With rev-vdW-DF2, we obtain for niobium selenide (NbSe5) (space group Cmcm) a net magnetic moment μ of 0.00 μB per atom.